With DFT-r2SCAN, we obtain for gold-197 Mössbauer spectra of cubic YPdAuIn in F-43m a gold quadrupole splitting Δ of 0.00 mm/s.
With DFT-r2SCAN, we obtain for gold-197 Mössbauer spectra of cubic ScPdAuSn in F-43m a gold quadrupole splitting Δ of 0.00 mm/s.
Calculations on gold-197 Mössbauer spectra of cubic AuGaGe in F-43m with DFT-r2SCAN yield a gold quadrupole splitting Δ of 0.00 mm/s.